r2SCAN run on SnSb2Te3 (P3m1) finished: unit cell volume = 596.0 Å³, number of formula units Z = 3, volume per atom = 33.11 Å³